Computed values

Within r2SCAN, Ti2Bi (I4/mmm) is found to have an E_f of -0.25 eV atom⁻¹. Within r2SCAN+U, Co2Ta2O7 (C2/m) is found to have an E_f of -2.42 eV atom⁻¹.